Computed values

| Compound | Symmetry | Method | Result |
|---|---|---|---|
| Co3Ge3PdSi | #8 | r²SCAN+rVV10 | unit cell volume 213.3 Å³; number of atoms in the cell 16 |
| Al2IrRh | #123 | DFT (PBE) | cell volume (Z = 1) 54.50 Å³; volume per atom 13.62 Å³ |
| Cu2S2SeSi | #44 | PET-MAD-S 1.6 (machine-learned potential) | volume of the unit cell (Z = 2) 222.4 Å³ |
| hcp Cd | #194 | DFT (PBEsol) | volume of the conventional unit cell (2 atoms) 42.22 Å³ |
| Bi3Ca2In3 | #47 | r²SCAN+rVV10 | conventional cell volume 225.8 Å³; number of formula units Z 1; volume per atom 28.22 Å³ |
| CuMo | #166 | DFT (PBEsol) | unit cell volume (hexagonal axes, Z = 3) 81.78 Å³ |
| O3OsTl | #148 | DFT (PBEsol) | unit cell volume (hexagonal axes, 30 atoms) 488.2 Å³ |
| PdAu2In3 | Cmcm | DFT (r2SCAN) | unit-cell volume (24 atoms) 484.6 Å³ |
| TaMoN2 | P2 | PET-OMAD-S (machine-learned potential) | volume of the conventional unit cell 41.08 Å³; number of atoms in the cell 4; volume per atom 10.27 Å³ |
| Hf3Rh2Sn3 | #189 | DFT (r2SCAN) | unit cell volume 158.0 Å³; number of formula units Z 1 |
| La2IrAgSb2 | R3m | MACE-MPA-0 (machine-learned potential) | unit cell volume (hexagonal axes, Z = 3) 501.9 Å³ |
| PbZnSe2 | P63mc | DFT (PBEsol) | cell volume (8 atoms) 232.3 Å³ |
| BrCl3Cs2Yb | #63 | MACE-MPA-0 (machine-learned potential) | cell volume V 1065 Å³; number of formula units Z 4 |
| AlPS2 | P2/c | DFT (PBEsol) | unit-cell volume (8 atoms) 146.3 Å³ |
| Ba3SnN | Pm-3m | r²SCAN+rVV10 | unit-cell volume (Z = 1) 166.4 Å³ |
| Au2MgTh | #225 | DFT (r2SCAN) | unit cell volume (16 atoms) 358.7 Å³ |
| FeB-type YCu | Pnma | DFT (r2SCAN) | cell volume (Z = 4) 171.8 Å³ |
| Ca2Ge | #189 | DFT (r2SCAN) | unit cell volume (9 atoms) 251.9 Å³ |
| chalcopyrite CuGaS2 | - | DFT (PBEsol) | cell volume V (16 atoms) 292.3 Å³; volume per atom 18.27 Å³ |
| AgSTeY | #166 | r²SCAN+rVV10 | unit-cell volume (hexagonal axes) 609.1 Å³; number of formula units Z 6 |
| BN | #187 | GFN1-xTB (tight binding) | volume of the unit cell 37.03 Å³; number of formula units Z 2; volume per atom 9.258 Å³ |
| AgInSeTe | #1 | DFT (PBEsol) | conventional cell volume (Z = 3) 286.9 Å³ |
| Al6As5Sb | #25 | GFN1-xTB (tight binding) | cell volume 266.8 Å³; number of formula units Z 1 |
| Bi2FeO5 | P1 | r²SCAN+U+rVV10 | cell volume V (Z = 8) 855.7 Å³ |
| KSb(PO4)2 | R-3 | DFT (r2SCAN) | unit-cell volume (hexagonal axes) 503.6 Å³; number of formula units Z 3 |
| W3Ge2 | P4/mbm | DFT (r2SCAN) | unit cell volume 152.9 Å³; number of formula units Z 2 |
| Pd5SeTi | #123 | DFT (r2SCAN) | conventional cell volume 113.1 Å³; number of atoms in the cell 7 |
| La2O7Pt2 | #227 | DFT-LDA | cell volume V 1123 Å³; number of atoms in the cell 88 |
| La4As2TeS | Imma | r²SCAN+rVV10 | unit cell volume (32 atoms) 943.7 Å³; volume per atom 29.49 Å³ |
| MgPd2Zn | Fm-3m | optB88-vdW | volume of the unit cell 240.9 Å³; number of formula units Z 4 |
| CuH4La | #11 | DFT (r2SCAN) | cell volume V (12 atoms) 120.1 Å³ |
| O3Sn2 | #12 | r²SCAN+D3(BJ)-ATM | conventional cell volume 318.6 Å³; number of formula units Z 4 |